{"compound": "alpha-LiBO2", "method": "PBEsol", "unit cell volume (16 atoms) [Å³]": 147.8}
{"compound": "TaNbCo6", "space_group": "P4/mmm, no. 123", "method": "PET-OMat-S (machine-learned potential)", "unit cell volume [Å³]": 96.42, "number of formula units Z": 1, "volume per atom [Å³]": 12.05}
{"compound": "In2GaAs3", "space_group": "P3m1", "method": "PBEsol", "unit cell volume [Å³]": 158.1, "number of atoms in the cell": 6, "volume per atom [Å³]": 26.36}
{"compound": "K2O", "space_group": "P42/mnm, no. 136", "method": "PBEsol", "unit cell volume (6 atoms) [Å³]": 152.4, "volume per atom [Å³]": 25.40}
{"compound": "Li3LaSb2", "space_group": "P-3m1", "method": "HSE06", "unit cell volume (6 atoms) [Å³]": 137.5}
{"compound": "Co2F5", "space_group": "C2/c, no. 15", "method": "r2SCAN+U", "unit cell volume [Å³]": 335.4, "number of atoms in the cell": 28}
{"compound": "CsLu7Se11", "space_group": "Cmce, no. 64", "method": "PBE", "unit cell volume [Å³]": 4416, "number of atoms in the cell": 152}
{"compound": "Nb4C3P", "space_group": "R-3m, no. 166", "method": "PET-OMat-S (machine-learned potential)", "unit cell volume (hexagonal axes, 24 atoms) [Å³]": 304.6}
{"compound": "TiPdIn", "space_group": "P63/mmc, no. 194", "method": "r2SCAN+D3(BJ)", "unit cell volume [Å³]": 101.5, "number of atoms in the cell": 6}
{"compound": "In2Ga2SbAs3", "space_group": "Pm, no. 6", "method": "PET-MAD-S 1.6 (machine-learned potential)", "unit cell volume [Å³]": 434.5, "number of formula units Z": 2}
{"compound": "MnFeF6", "space_group": "P-421m, no. 113", "method": "r2SCAN+U", "unit cell volume [Å³]": 204.0, "number of atoms in the cell": 16}
{"compound": "La2AgP2O", "space_group": "C2/m, no. 12", "method": "r2SCAN", "unit cell volume (Z = 4) [Å³]": 508.1}
{"compound": "ICl", "space_group": "P21/c, no. 14", "method": "r2SCAN+D3", "unit cell volume (16 atoms) [Å³]": 549.9}
{"compound": "BiTaOF6", "space_group": "Cmme", "method": "r2SCAN", "unit cell volume (Z = 4) [Å³]": 556.2}
{"compound": "body-centered cubic Ag", "method": "vdW-DF-cx", "unit cell volume [Å³]": 34.25, "number of atoms in the cell": 2, "volume per atom [Å³]": 17.13}
{"compound": "NiPt3Al8", "space_group": "Pm-3m, no. 221", "method": "PBEsol", "unit cell volume [Å³]": 198.2, "number of formula units Z": 1}